DFT results

| crystal | space group | theory | result |
|---|---|---|---|
| FeIrMnGa | F-43m | OFR2 | cell volume (Z = 4) 208.1 Å³; volume per atom 13.00 Å³ |
| Ca2Co3Ag | R-3m | r2SCAN+rVV10 | conventional cell volume (hexagonal axes, 18 atoms) 307.3 Å³ |
| SiTe2 | Pa-3 | HISS | unit cell volume (12 atoms) 300.6 Å³ |
| Ag4Au4Cd | I4/mmm | DFT (r2SCAN) | cell volume V (18 atoms) 317.5 Å³; volume per atom 17.64 Å³ |
| Ni2GeSi | Pmc2_1 | WC | cell volume V (8 atoms) 100.9 Å³ |
| RbLuHgS3 | Cmcm | r2SCAN+rVV10 | unit-cell volume 621.4 Å³; number of atoms in the cell 24; volume per atom 25.89 Å³ |
| Sc2MgAg | P4/mmm | DFT (r2SCAN) | unit cell volume (4 atoms) 84.56 Å³; volume per atom 21.14 Å³ |
| MgIn2SnP4 | I-42m | r2SCAN+rVV10 | unit cell volume (16 atoms) 402.1 Å³ |
| FePtNi3 | Imm2 | DFT (r2SCAN) | unit cell volume (10 atoms) 119.0 Å³ |
| silver (Ag) | Fm-3m | r2SCAN+D4 | unit cell volume (4 atoms) 68.22 Å³ |
| Hf2Pd | I4/mmm | PET-OMAD-S (machine-learned potential) | cell volume 113.3 Å³; number of formula units Z 2; volume per atom 18.89 Å³ |
| Ag2MgO2 | P-3m1 | DFT (r2SCAN) | cell volume V 68.15 Å³; number of atoms in the cell 5 |
| RbAg2F4 | P2_1/m | DFT (r2SCAN) | unit cell volume 229.5 Å³; number of atoms in the cell 14 |
| Nb5BeSi2 | I4/mcm | DFT (r2SCAN) | cell volume (32 atoms) 506.6 Å³ |
| Li2ZnSnSe2S2 | Pc | DFT (r2SCAN) | conventional cell volume 369.6 Å³; number of formula units Z 2 |
| Ag3Au3Sn2 | Pm | DFT (PBEsol) | unit cell volume (8 atoms) 146.5 Å³ |
| Sc2Hf3BN4 | C2/m | DFT (r2SCAN) | conventional cell volume (Z = 2) 239.6 Å³ |
| Fe2RhSn | F-43m | DFT (r2SCAN) | unit cell volume 229.8 Å³; number of atoms in the cell 16 |
| TlV4O10 | C2/m | DFT (r2SCAN) | unit cell volume (30 atoms) 405.6 Å³ |
| Y4Ga2O | I4/mmm | DFT-LDA | unit cell volume (14 atoms) 302.6 Å³ |
| bismuth thiophosphate (BiPS4) | Ibca | r2SCAN+D3 | unit cell volume (96 atoms) 2284 Å³ |
| MoPt2S6 | C2/m | rev-vdW-DF2 | unit-cell volume 335.1 Å³; number of atoms in the cell 18 |
| Ba3AlO3NH2 | Fmm2 | r2SCAN+rVV10 | unit cell volume 1232 Å³; number of atoms in the cell 80 |
| HoPt2 | Fd-3m | DFT (r2SCAN) | conventional cell volume (Z = 8) 441.6 Å³ |
| Ta4CoSi | P4/mcc | r2SCAN+rVV10 | unit cell volume (Z = 2) 188.0 Å³; volume per atom 15.67 Å³ |
| K3NpSb2Se6 | C2/m | r2SCAN+rVV10 | cell volume V (Z = 2) 704.6 Å³ |
| TaRuP | Pnma | DFT (r2SCAN) | conventional cell volume 167.4 Å³; number of atoms in the cell 12 |
| Nb3GeO8 | P4/mmm | MACE-MPA-0 (machine-learned potential) | cell volume V (12 atoms) 133.9 Å³ |
| TlPr(SeO3)2 | C2/c | DFT (r2SCAN) | volume of the conventional unit cell (Z = 4) 695.2 Å³ |
| Ta5VN6 | P-6 | DFT (r2SCAN) | volume of the conventional unit cell 133.1 Å³; number of formula units Z 1; volume per atom 11.09 Å³ |
| KScSe2 | R-3m | DFT (r2SCAN) | unit cell volume (hexagonal axes) 313.3 Å³; number of atoms in the cell 12; volume per atom 26.11 Å³ |
| Au5Zn2 | C2/c | SevenNet-0 (machine-learned potential) | cell volume 484.0 Å³; number of formula units Z 4 |